Simulation summary

According to PET-OMat-S (machine-learned potential), Pb$_2$Zn$_2$TeSe$_3$ in Fmm2 has a unit cell volume of 1045 Å³, a number of formula units Z of 4 and a volume per atom of 32.64 Å³.
According to r²SCAN+U+rVV10, Ti$_2$GeMo(PO$_4$)$_6$ in R3 has a conventional cell volume (hexagonal axes) of 1309 Å³ and a number of atoms in the cell of 102.
According to r²SCANh, Ag$_{16}$Hg$_7$PdGe$_8$S$_{32}$ in P1 has a unit-cell volume (Z = 1) of 1466 Å³.
According to r2SCAN, Na4LiF5 in C2/m has a unit cell volume of 226.4 Å³ and a number of formula units Z of 2.
According to PBE, GaB$_5$Sb$_6$ in Cm has a unit cell volume (Z = 2) of 479.3 Å³.
According to r²SCAN+rVV10, Mg4Se3S in R3m has a unit-cell volume (hexagonal axes) of 602.9 Å³ and a number of formula units Z of 3.
According to r2SCAN, Ag$_{10}$Si$_4$O$_{13}$ in P$\bar{1}$ has a unit cell volume (54 atoms) of 734.9 Å³ and a volume per atom of 13.61 Å³.
According to r2SCAN, Ca$_2$LaAu$_3$ in Cmmm has a unit-cell volume (12 atoms) of 295.6 Å³.
According to revPBE, RePdAgIn in F-43m has a unit cell volume of 283.6 Å³ and a number of atoms in the cell of 16.
According to MACE-MPA-0 (machine-learned potential), vacancy-ordered double perovskite cesium hexaiodoplatinate(IV) has a unit cell volume (36 atoms) of 1655 Å³.
At the rev-vdW-DF2 level, PbCdSn$_2$Sb$_4$ in I$\bar{4}$ shows a volume of the conventional unit cell of 635.8 Å³ and a number of formula units Z of 2.
At the r2SCAN level, Mg$_2$CuGaSe$_4$ in I$\bar{4}$2m shows a conventional cell volume (Z = 2) of 384.2 Å³.